Calculated properties

| Formula | Symmetry | Functional | Result |
|---|---|---|---|
| Na2CeCl6 | R-3 | r2SCAN+rVV10 | mh* (ab plane) 7.3 m₀; hole effective mass along the c axis 3.9 m₀ |
| Zr(SeO4)2 | Pnma | r²SCAN | effective hole mass parallel to b 1.9 m₀; a-axis hole effective mass 3.2 m₀; hole effective mass along the c axis 16 m₀ |
| LiCd2InSe4 | Cm | r2SCAN+rVV10 | effective hole mass parallel to b 0.51 m₀; effective mass of holes at 4° to the c-axis 1.5 m₀; effective mass of holes at 4° to the bc-plane normal 2.2 m₀ |
| Cs3Ba2NpSe6 | C2/m | r2SCAN+rVV10 | a-axis hole effective mass 2.4 m₀ |
| α-lithium ditellurite | - | r2SCAN+rVV10 | effective mass of holes at 5° to the c-axis 2.8 m₀; effective hole mass parallel to b 5.5 m₀; effective mass of holes at 5° to the bc-plane normal 29 m₀ |
| C13H12CuN2O8 | P-1 | r2SCAN+rVV10 | effective hole mass mh parallel to [011] 36 m₀ |
| Na3LiI4 | Cmmm | r2SCAN+rVV10 | hole effective mass along the c axis 1.4 m₀; effective hole mass parallel to b 1.6 m₀; a-axis hole effective mass 1.9 m₀ |
| CmTeI | Pmmn | r2SCAN+rVV10 | a-axis hole effective mass 0.42 m₀; effective hole mass parallel to b 0.73 m₀; hole effective mass along the c axis 38 m₀ |